{"compound": "Nb4Ni2N", "space_group": "Fd-3m", "method": "r²SCAN", "bulk modulus [GPa]": 233}
{"compound": "LiScMgPt", "space_group": "F-43m", "method": "r²SCAN", "interband ε2 (0.5 eV)": 40, "interband ε2 (0.75 eV)": 30, "interband ε2 (1 eV)": 23, "interband ε2 (1.25 eV)": 17, "interband ε2 (1.5 eV)": 15, "interband ε2 (2 eV)": 17}
{"compound": "half-Heusler TiCoSb", "space_group": "F-43m", "system": "C on Sb's site", "method": "r2SCAN with HSE06 band edges", "zero phonon line (electron capture at charge 0) [eV]": 0.92, "relaxation energy (electron capture at charge 0) [eV]": 0.36, "mean phonon energy (electron capture at charge 0) [meV]": 23, "lower bound on the Huang Rhys factor (electron capture at charge 0)": 15.6, "classical barrier to nonradiative capture (electron capture at charge 0) [eV]": 0.21, "emission peak if radiative (electron capture at charge 0) [eV]": 0.56}
{"compound": "Hf2Hg(001) surface", "space_group": "I4/mmm", "system": "outermost layer half a layer of Hg, subsurface Hf", "method": "r²SCAN", "outer atoms move out from slab middle (Hg) [Å]": -0.01}
{"compound": "BaRhF5", "space_group": "P2_12_12_1", "method": "r²SCAN", "energy above hull [meV/atom]": 0.0, "cohesive energy [eV/atom]": 4.61, "density [g/cm³]": 5.61}
{"compound": "Ba2PtIn3", "space_group": "Cm", "method": "r²SCAN", "unscreened plasma energy of free electrons [eV]": 2.52, "least unscreened plasma energy over polarisations [eV]": 1.62, "lowest plasmon [eV]": 10.17, "plasmonic quality −ε1/ε2 at 633 nm": 0.07, "sunlight absorbed by an opaque piece [%]": 44, "daylight through a 10 nm film [%]": 33}
{"compound": "hexagonal RhB", "method": "r2SCAN + SOC", "remark": "The undoped crystal's own electrons and holes change the coefficient by 10 μV/K or more up to 10²¹ per cm³ at 300 K, up to 10²¹ at 600 K and up to 10²¹ at 900 K, and the second set's often at heavier doping and lower temperature too. Those values hang on the overlap, and on giving electrons and holes the same relaxation time. r2SCAN can close a real gap. HSE06 gives these bands no gap", "undoped conductivity over relaxation time (300 K) [×10¹⁸ per Ω m s]": 470, "undoped conductivity over relaxation time (600 K) [×10¹⁸ per Ω m s]": 470, "undoped conductivity over relaxation time (900 K) [×10¹⁸ per Ω m s]": 470}
{"compound": "SrMg2Pt3", "space_group": "P6/mmm", "method": "r²SCAN", "electrons per atom (filled shells, Pt 5d)": 9.4, "band centre from the Fermi level (filled shells, Pt 5d) [eV]": -3.09}